MgIrCuIn (F4̄3m)
functional: DFT-r2SCAN
density of states at the Fermi level with spin-orbit coupling: 0.39 per eV per atom

SnTe (Pnma), I on Te's site, in the growth that favours it most
functional: r2SCAN+rVV10 with HSE06 band edges
energy of formation for net charge +1 with the electron chemical potential at the VBM: 0.34 eV
energy of formation for net charge 0 with the electron chemical potential at the VBM: 0.81 eV

ordered Mg₀.₅Hg₀.₅Se (P3m1), electrons as charge carriers
functional: HSE06 + spin-orbit coupling
maximum PF/τ at 300 K: 1.3 ×10¹⁰ W/(m K² s)
maximum PF/τ at 600 K: 3.5 ×10¹⁰ W/(m K² s)
maximum PF/τ at 900 K: 6.4 ×10¹⁰ W/(m K² s)

GaGeTe (R-3m), I on Te's site
functional: DFT-HSE06
remark: further charges may be stable
(+1/−1) defect level above the top of the valence band: 0.85 eV
(+1/−1) defect level below the bottom of the conduction band: 0.04 eV